hexagonal ZnTe in P63mc was studied in r²SCAN+rVV10, where its density equals 5.70 g/cc, its energy relative to competing phases equals 6 meV/atom and its cohesive energy equals 2.62 eV per atom. As measured, ZnTe (F-43m) has a density of 5.64 g/cm³ (300 K) and a cohesive energy of 2.4 eV per atom. Within DFT-r2SCAN, TiNbC in Cmmm is found to have a density of 6.19 g/cc, a cohesive energy of 6.89 eV per atom and a total DOS at the Fermi energy of 0.45 per eV per atom. PbYCuS3 in Pnma was studied in DFT-r2SCAN, where its density equals 5.79 g/cc, its energy relative to competing phases equals -17 meV/atom and its cohesive energy equals 4.59 eV per atom. Experimentally, PbYCuS3 (orthorhombic) has a density of 5.818 g/cm³ (calculated from lattice parameters, X-ray diffraction). Within DFT-r2SCAN, HfZrTc in I4mm is found to have a density of 10.43 g/cc, a cohesive energy of 6.43 eV per atom and a total DOS at the Fermi energy of 0.526 per eV per atom. wurtzite MnO in P63mc was studied in PBE+U, where its density equals 4.22 g/cc. When MnO (Fm-3m) is measured, the density is 5.4 g/cm³ (given as specific gravity). Li2ReO3 in C2/m was studied in DFT-r2SCAN, where its density equals 7.86 g/cc and its energy relative to competing phases equals 8 meV/atom. ScS in P63/mmc was studied in DFT-r2SCAN, where its density equals 3.55 g/cc, its cohesive energy equals 5.55 eV per atom and its total DOS at the Fermi energy equals 0.536 per eV per atom. Experimentally, ScS (Fm-3m) has a density of 3.66 g/cm³ (x-ray). LuZnGa3 in I-4m2 was studied in DFT-r2SCAN, where its density equals 8.34 g/cc, its energy relative to competing phases equals 72 meV/atom, its cohesive energy equals 3.21 eV per atom and its total DOS at the Fermi energy equals 0.30 per eV per atom. Within DFT-r2SCAN, MgTa3H6 in P-3m1 is found to have a density of 10.74 g/cc, an energy relative to competing phases of 18 meV/atom, a cohesive energy of 4.15 eV per atom and a total DOS at the Fermi energy of 0.37 per eV per atom. CdZnSi2O6 in C2/c was studied in DFT-r2SCAN, where its density equals 4.88 g/cc. Within DFT-r2SCAN, Cu3MnFeS4 in F-43m is found to have a density of 4.63 g/cc, an energy relative to competing phases of 29 meV/atom and a cohesive energy of 4.02 eV per atom. Within DFT-PBE, Hg2SiTe4 in I41/a is found to have a density of 2.56 g/cc, an energy relative to competing phases of 62 meV/atom and a cohesive energy of 2.14 eV per atom.